First-principles data

Formula  Symmetry  Theory  Result
Ga2FeO4  P-3m1, no. 164  rVV10  unit cell volume (7 atoms) 82.47 Å³
Ir3Te2Se4  Cm, no. 8  r2SCAN  unit cell volume (Z = 2) 379.0 Å³
Ga2Au2CaSr  P-3m1, no. 164  r2SCAN  unit cell volume 139.0 Å³; number of atoms in the cell 6
PbSi2  P3m1, no. 156  PET-MAD-S 1.6 (machine-learned potential)  unit cell volume 320.1 Å³; number of formula units Z 4; volume per atom 26.67 Å³
VB  P21/m  PBEsol  unit cell volume 35.46 Å³; number of formula units Z 2
AgMoCa2O6  C2/m, no. 12  r2SCAN  unit cell volume 260.5 Å³; number of formula units Z 2
MoF5  C2/m  r2SCAN+U+rVV10  unit cell volume (48 atoms) 640.3 Å³
Pd6PaNa  P4/mmm, no. 123  r2SCAN  unit cell volume (8 atoms) 132.5 Å³
Co2CuGe  I4/mmm  r2SCAN  unit cell volume 90.88 Å³; number of atoms in the cell 8
CrMn4Co10Ga5  R-3m  r2SCAN  unit cell volume (hexagonal axes) 691.2 Å³; number of atoms in the cell 60; volume per atom 11.52 Å³
MoYSe3  P-1, no. 2  r2SCAN+rVV10  unit cell volume (80 atoms) 1966 Å³; volume per atom 24.57 Å³
BaSrMgMoO6  F-43m  PBEsol  unit cell volume (Z = 4) 505.3 Å³